{"formula": "Rb4As2S5", "sg": "Cm", "xc": "r2SCAN+rVV10", "electron mass (along b) [m_e]": 0.79, "electron mass (at 19° from [101]) [m_e]": 0.86, "electron mass (at 9° from [10−1]) [m_e]": 2.6}
{"formula": "Mg5Se3STe", "sg": "Cm", "xc": "HSE06", "formation energy [eV per atom]": -1.31}
{"formula": "Y3IrAu2Zn3", "sg": "P-62m", "xc": "r2SCAN", "formation energy [eV per atom]": -0.73}
{"formula": "Sr2PtCu", "sg": "R3m", "xc": "r2SCAN", "bulk modulus [GPa]": 27}
{"formula": "FeNi2", "sg": "C2/m", "xc": "r2SCAN", "nearest neighbours (Ni–Ni) [Å]": 2.41, "nearest neighbours (Fe–Ni) [Å]": 2.46}
{"formula": "Pd4Cu4Ag", "sg": "P-1", "xc": "r2SCAN", "field gradient Vzz (Ag) [×10²¹ V/m²]": 3.73, "field gradient's asymmetry (Ag)": 0.34}
{"formula": "CrSnSbO6", "sg": "P-31c", "xc": "r2SCAN+U", "field gradient Vzz (Sb) [×10²¹ V/m²]": 3.61, "field gradient's asymmetry (Sb)": 0.00, "quadrupole coupling size (Sb) [MHz]": 47.4, "highest NQR line (Sb) [MHz]": 14.2, "field gradient Vzz (O) [×10²¹ V/m²]": -11.0, "field gradient's asymmetry (O)": 0.70}
{"formula": "HgBe4Te4", "sg": "R3m", "xc": "r2SCAN", "density [g/cm³]": 5.66, "energy above competing phases [meV/atom]": 43, "cohesive energy [eV/atom]": 3.12}
{"formula": "As5Te7I", "sg": "Cm", "xc": "r2SCAN+rVV10", "formation energy [eV per atom]": -0.01}
{"formula": "Ti3Rh2Cu2Al", "sg": "Pmm2", "xc": "LAK", "density of states within about 0.2 eV of the Fermi level [states/eV per atom]": 0.811}
{"formula": "EuTa2O6", "sg": "Pnma", "xc": "r2SCAN", "electron effective mass [electron masses]": 2.10}
{"formula": "Y3MgAlS7", "sg": "P6_3", "xc": "r2SCAN", "energy above hull [meV/atom]": 18, "cohesive energy [eV/atom]": 5.23, "density [g/cm³]": 3.59}
{"formula": "WFe5Si4", "sg": "P4/mmm", "xc": "HSE06", "theoretical band gap [eV]": 0.00}
{"formula": "ScIrO4", "sg": "P2_1/c", "case": "193Ir Mössbauer spectrum", "xc": "r2SCAN", "isomer shift against Ir metal (Ir) [mm/s]": -0.20}
{"formula": "CdC2H3PO3·H2O", "sg": "Pmn2_1", "xc": "r2SCAN+rVV10", "energy above hull [meV/atom]": 140, "cohesive energy [eV/atom]": 4.34, "density [g/cm³]": 3.03}
{"formula": "Ca3LaIn4", "sg": "R-3m", "case": "(11-20) surface plane", "xc": "r2SCAN+rVV10", "surface energy [J/m²]": 0.83}
{"formula": "SrAu2(SO4)4", "sg": "Fddd", "xc": "r2SCAN", "field gradient Vzz (Sr) [×10²¹ V/m²]": 2.98, "field gradient's asymmetry (Sr)": 0.08, "quadrupole coupling size (Sr) [MHz]": 22.0, "highest NQR line (Sr) [MHz]": 3.66, "field gradient Vzz (S) [×10²¹ V/m²]": -4.74, "field gradient's asymmetry (S)": 0.77}
{"formula": "Rb2Ni2US4", "sg": "C2/m", "xc": "r2SCAN", "site moments (Ni) [μB]": 0.86, "site moments (U) [μB]": -1.90}
{"formula": "Mg2Zr2Hg", "sg": "I4/mmm", "xc": "PBEsol", "remark": "without LO-TO splitting", "highest zone-center phonon [cm⁻¹]": 257}
{"formula": "SrMnSnBr6", "sg": "P-31c", "xc": "r2SCAN+U+rVV10", "energy above hull [meV/atom]": 62, "density [g/cm³]": 4.24, "formation energy with spin-orbit coupling [eV/atom]": -1.437}
{"formula": "K3HfS3", "sg": "C2/m", "xc": "r2SCAN+rVV10", "electron effective mass [electron masses]": 1.40}
{"formula": "Rh3InSnSe2", "sg": "R-3m", "xc": "r2SCAN", "rms displacement along one axis at 0 K (Rh) [Å]": 0.040, "rms displacement along one axis at 0 K (In) [Å]": 0.039, "rms displacement along one axis at 0 K (Sn) [Å]": 0.039, "rms displacement along one axis at 0 K (Se) [Å]": 0.039}
{"formula": "Fm-3m Ag(111)/Pnma Sr2Sn(100) stack", "xc": "r2SCAN+rVV10", "remark": "this method failed a lab check: work of separation", "work of separation [J/m²]": 1.04}
{"formula": "AgPd3O6", "sg": "Cmmm", "xc": "r2SCAN", "wavelength (dip in reflectance) [nm]": 600, "reflectance (dip in reflectance) [%]": 42}
{"formula": "BaAg2GeSe2S2", "sg": "C2", "xc": "r2SCAN and r2SCAN+rVV10", "remark": "signs depend on the cell's orientation", "ions' part of the Pockels coefficient (r12) [pm/V]": 2.90, "ions' part of the Pockels coefficient (r32) [pm/V]": -2.26, "ions' part of the Pockels coefficient (r43) [pm/V]": -2.18, "ions' part of the Pockels coefficient (r61) [pm/V]": 1.84, "ions' part of the Pockels coefficient (r22) [pm/V]": -1.70, "ions' part of the Pockels coefficient (r63) [pm/V]": -0.86}
{"formula": "Mn2IrGe", "sg": "P4/mmm", "xc": "r2SCAN", "states at the Fermi level [per eV per atom]": 0.36}
{"formula": "Zr4RhCd", "sg": "P4/mmm", "xc": "r2SCAN", "states at the Fermi level per eV per atom of its element (Zr 4d)": 0.68, "states at the Fermi level per eV per atom of its element (Rh 4d)": 0.46, "states at the Fermi level per eV per atom of its element (Cd 4d)": 0.015}
{"formula": "ScCu2Ga2", "sg": "Immm", "xc": "r2SCAN", "wavelength (dip in reflectance) [nm]": 420, "reflectance (dip in reflectance) [%]": 43}
{"formula": "MgHf4Co5", "sg": "P4/mmm", "xc": "r2SCAN", "states at Fermi level with spin-orbit coupling [per eV per atom]": 0.31, "cohesive energy with spin-orbit coupling [eV/atom]": 5.21}
{"formula": "CaInSi", "sg": "P3m1", "xc": "r2SCAN", "bulk modulus [GPa]": 49}
{"formula": "ScCoRuSn", "sg": "F-43m", "xc": "r2SCAN", "mean Bader charge (Sc) [e]": 1.50, "mean Bader charge (Co) [e]": -0.47, "mean Bader charge (Ru) [e]": -1.16, "mean Bader charge (Sn) [e]": 0.13}
{"formula": "P-3m1 PdTe2(0001)/P2_1/c Pd7Se2(100) stack", "xc": "r2SCAN+rVV10", "work of separation [J/m²]": 1.59, "shortest distance across [Å]": 2.53, "contact potential [eV]": -0.240}